Computed values

LiCaP [Pnma] | r²SCANh | unit cell volume (Z = 4): 279.6 Å³
Tl2ZrTa2WO11 [C2/c] | r2SCAN | unit cell volume: 872.4 Å³ | number of formula units Z: 4
C₂H₄CuN₈O₂ [P1̄] | r²SCAN+rVV10 | unit-cell volume: 319.9 Å³ | number of formula units Z: 2
In3AlN3P [P3m1] | LDA | unit-cell volume: 127.8 Å³ | number of formula units Z: 1 | volume per atom: 15.97 Å³
Al₃GaPAs₃ [Pm] | PET-OMat-S (machine-learned potential) | unit cell volume: 366.0 Å³ | number of atoms in the cell: 16
AlB₃N₄ [Pmm2] | PBE+D3(BJ) | unit cell volume (Z = 1): 79.15 Å³
AcPt₂Al [P6₃/mmc] | r2SCAN | unit cell volume (8 atoms): 177.3 Å³ | volume per atom: 22.16 Å³
Ba₂SrWO₆ [C2/m] | LDA | cell volume: 304.4 Å³ | number of atoms in the cell: 20
KPaO₃ [R3̄c] | r²SCANh | cell volume (hexagonal axes, 30 atoms): 490.2 Å³
HfTiSi4 [F222] | PBEsol | cell volume V: 358.0 Å³ | number of formula units Z: 4
CaAg₂Ge₂ [Fmmm] | r2SCAN | unit cell volume: 407.3 Å³ | number of formula units Z: 4
CdSc₂SnO₆ [P6̄m2] | LDA | cell volume (Z = 1): 126.4 Å³ | volume per atom: 12.64 Å³
SrGeCrNbO₆ [F4̄3m] | PBE | unit cell volume (Z = 4): 489.1 Å³
MnFeGe [I4mm] | r2SCAN | cell volume V (6 atoms): 78.72 Å³
Na2Mg2OS2 [I4/mmm] | r²SCAN+rVV10 | conventional cell volume (14 atoms): 228.9 Å³
PtAu [P4/mmm] | EAM (force field) | cell volume (2 atoms): 34.09 Å³
MnPd5 [C2/m] | PET-OMat-S (machine-learned potential) (remark: not the ground state) | cell volume (Z = 2): 181.8 Å³
LaCu3 [P63/mmc] | r2SCAN | conventional cell volume (8 atoms): 150.3 Å³ | volume per atom: 18.79 Å³
YSc₄N₅ [R3̄m] | PBE | cell volume (hexagonal axes, 30 atoms): 363.6 Å³
CoNiGe₂ [Pmn2₁] | r2SCAN | unit cell volume (Z = 2): 104.4 Å³
Mg₄NiO₄(OH)₂ [P3̄m1] | r²SCAN+U+rVV10 | volume of the conventional unit cell: 113.1 Å³ | number of atoms in the cell: 13
CsVO2(SeO3) [P21] | r2SCAN | conventional cell volume: 593.9 Å³ | number of atoms in the cell: 32 | volume per atom: 18.56 Å³
V₆WSi [Pm3̄] | GAM | unit-cell volume: 107.6 Å³ | number of atoms in the cell: 8
Zr₄InAsN₂ [P6̄m2] | r2SCAN | cell volume: 133.8 Å³ | number of formula units Z: 1 | volume per atom: 16.72 Å³
Ta₂TiC₃ [Immm] | PET-MAD-S 1.6 (machine-learned potential) | unit cell volume: 129.6 Å³ | number of atoms in the cell: 12 | volume per atom: 10.80 Å³
Ni2AuCuSn4 [P312] | PBEsol | unit cell volume (24 atoms): 441.5 Å³
MgHfIr₂ [P4/mmm] | PBEsol | unit cell volume (4 atoms): 63.59 Å³
SrLa3Te4 [R-3m] | r²SCAN+rVV10 | unit cell volume (hexagonal axes, 24 atoms): 826.1 Å³
Mo₃S₅Se [R3] | vdW-DF2 | cell volume V (hexagonal axes): 578.9 Å³ | number of atoms in the cell: 27
copper diphosphide [P2₁/c] | vdW-DF-cx | cell volume V (12 atoms): 190.1 Å³
Sr₂ZrHfO₆ [Fm3̄m] | PBEsol | unit cell volume: 557.4 Å³ | number of formula units Z: 4
LiBaBi [P4/nmm] | PBEsol | cell volume (Z = 2): 188.5 Å³